At the r2SCAN level, tetragonal intermetallic Ta4Mo3 in I4/mmm, No. 139 shows a lowest optical phonon at the zone centre (negative if imaginary) of 45.33 cm⁻¹.
According to vdW-DF2, tetragonal intermetallic Rh2ZnIn in P4/mmm, No. 123 has a lowest optical phonon at the zone centre (negative if imaginary) of 94.12 cm⁻¹.
At the PBEsol level, hexagonal intermetallic HfCu2Al in P6_3/mmc, No. 194 shows a lowest optical phonon at the zone centre (negative if imaginary) of 99.98 cm⁻¹, a resistivity from phonons at 300 K (in the basal plane) of 22.49 μΩ cm, a resistivity from phonons at 300 K (along c) of 19.77 μΩ cm, an electron-phonon coupling constant λ of 0.242 and an electrons' mean free path at 300 K of 9.071 nm.
According to HISS, tetragonal intermetallic YPt2Pd in P4/mmm, No. 123 has a lowest optical phonon at the zone centre (negative if imaginary) of 117.9 cm⁻¹.
According to PBEsol, LiScC in F-43m (+1% uniaxial strain along [111]) has a lowest optical phonon at the zone centre (negative if imaginary) of 460.1 cm⁻¹.
According to HSE06, hexagonal intermetallic PdIn in P6_3/mmc, No. 194 (constrained to the AuIn lattice) has a lowest optical phonon at the zone centre (negative if imaginary) of 91.22 cm⁻¹.
At the PBEsol level, tetragonal intermetallic Pd2CuAl in I4/mmm, No. 139 shows a lowest optical phonon at the zone centre (negative if imaginary) of 120.8 cm⁻¹.
According to HISS, trigonal intermetallic SrMn2Bi2 in P-3m1, No. 164 (remark: not the ground state) has a lowest optical phonon at the zone centre (negative if imaginary) of 50.23 cm⁻¹.